{"compound": "BiSeCl", "space_group": "P21/m, no. 11", "method": "r2SCAN+D3(BJ)", "unit cell volume [Å³]": 179.8, "number of formula units Z": 2}
{"compound": "Ir3Rb2CsS6", "space_group": "Cm, no. 8", "method": "PBEsol", "cell volume (Z = 2) [Å³]": 505.3}
{"compound": "MgTe", "space_group": "R-3m, no. 166", "method": "rev-vdW-DF2", "unit cell volume (hexagonal axes) [Å³]": 396.5, "number of formula units Z": 6}
{"compound": "MnCaN2", "space_group": "I-42d, no. 122", "method": "PBEsol", "unit cell volume [Å³]": 194.1, "number of formula units Z": 4}
{"compound": "NaGeP", "space_group": "R3m, no. 160", "method": "MS2", "unit cell volume (hexagonal axes, Z = 3) [Å³]": 194.0, "volume per atom [Å³]": 21.55}
{"compound": "RhLi2Rb2O4", "space_group": "C2/m, no. 12", "method": "r2SCAN", "cell volume [Å³]": 230.2, "number of atoms in the cell": 18, "volume per atom [Å³]": 12.79}
{"compound": "Cd3MgTe4", "space_group": "I-42m, no. 121", "method": "r2SCAN", "unit cell volume [Å³]": 557.9, "number of formula units Z": 2, "volume per atom [Å³]": 34.87}
{"compound": "Sn3Co8Mn4Si", "space_group": "R-3m, no. 166", "method": "r2SCAN", "unit cell volume (hexagonal axes) [Å³]": 604.4, "number of formula units Z": 3}
{"compound": "In2Ni3Si3O12", "space_group": "Pnma, no. 62", "method": "r2SCAN", "cell volume (Z = 4) [Å³]": 907.2}
{"compound": "C13H21NO4S", "space_group": "C2, no. 5", "method": "r2SCAN+rVV10", "unit cell volume (160 atoms) [Å³]": 1245, "volume per atom [Å³]": 7.780}
{"compound": "Zn2AuPd", "space_group": "Fm-3m, no. 225", "method": "r2SCAN", "unit cell volume (16 atoms) [Å³]": 235.5, "volume per atom [Å³]": 14.72}
{"compound": "MgMoO", "space_group": "P4/mmm", "method": "r2SCAN", "volume of the conventional unit cell [Å³]": 176.8, "number of formula units Z": 5, "volume per atom [Å³]": 11.79}
{"compound": "AlInZnO4", "space_group": "Imma, no. 74", "method": "r2SCAN+rVV10", "volume of the conventional unit cell [Å³]": 307.2, "number of formula units Z": 4, "volume per atom [Å³]": 10.97}
{"compound": "Cs2IBr", "space_group": "Fm-3m, no. 225", "method": "LAK", "unit cell volume [Å³]": 722.9, "number of formula units Z": 4, "volume per atom [Å³]": 45.18}
{"compound": "Sc2S3", "space_group": "Immm", "method": "PBEsol", "volume of the conventional unit cell [Å³]": 207.9, "number of formula units Z": 2}
{"compound": "BeO", "space_group": "P42/mnm, no. 136", "method": "LDA", "unit-cell volume (Z = 4) [Å³]": 55.70}
{"compound": "Ir2La", "space_group": "Fd-3m, no. 227", "method": "r2SCAN", "unit cell volume (Z = 8) [Å³]": 457.0}
{"compound": "TiMoHfN3", "space_group": "Imm2, no. 44", "method": "SevenNet-0 (machine-learned potential)", "unit cell volume [Å³]": 125.6, "number of formula units Z": 2}
{"compound": "InBPAs", "space_group": "Pmm2, no. 25", "method": "PET-OMat-S (machine-learned potential)", "volume of the unit cell [Å³]": 77.22, "number of formula units Z": 1}
{"compound": "Ce2SrN3", "space_group": "P63/mmc, no. 194", "method": "r2SCAN", "cell volume V [Å³]": 204.0, "number of atoms in the cell": 12}
{"compound": "HfPb4O6", "space_group": "R-3c, no. 167", "method": "SevenNet-0 (machine-learned potential)", "volume of the unit cell (hexagonal axes, Z = 6) [Å³]": 1104}
{"compound": "ScLiCl4", "space_group": "P2/m, no. 10", "method": "rVV10", "unit cell volume [Å³]": 135.8, "number of atoms in the cell": 6, "volume per atom [Å³]": 22.64}
{"compound": "VWSi2C4", "space_group": "P3m1, no. 156", "method": "PBEsol", "unit cell volume [Å³]": 88.90, "number of atoms in the cell": 8, "volume per atom [Å³]": 11.11}
{"compound": "TiZrBa2O6", "space_group": "Fm-3m, no. 225", "method": "PET-OMAD-S (machine-learned potential)", "conventional cell volume (40 atoms) [Å³]": 541.2}
{"compound": "AuHf3N2", "space_group": "P63/mmc", "method": "r2SCAN", "unit cell volume [Å³]": 173.2, "number of atoms in the cell": 12}
{"compound": "Sn7ZrMg8As16", "space_group": "I-4, no. 82", "method": "HSEsol", "unit cell volume (64 atoms) [Å³]": 1732}
{"compound": "Bi3Y2Te", "space_group": "P4/nmm, no. 129", "method": "r2SCAN+rVV10", "unit cell volume (Z = 2) [Å³]": 357.4}
{"compound": "GeSb4S4", "space_group": "P-3m1, no. 164", "method": "rev-vdW-DF2", "conventional cell volume (9 atoms) [Å³]": 223.1, "volume per atom [Å³]": 24.78}
{"compound": "SiB2O5", "space_group": "C2", "method": "HSE06", "cell volume [Å³]": 233.9, "number of atoms in the cell": 16, "volume per atom [Å³]": 14.62}
{"compound": "ZrO2", "space_group": "P42/nmc", "method": "AM05", "unit cell volume (Z = 2) [Å³]": 66.78}
{"compound": "SnCs4Te3S", "space_group": "R3m, no. 160", "method": "PET-OMAD-S (machine-learned potential)", "unit cell volume (hexagonal axes, 27 atoms) [Å³]": 1230}
{"compound": "Al3Cu3Ag", "space_group": "I4mm, no. 107", "method": "HSE06", "unit cell volume (Z = 2) [Å³]": 196.1}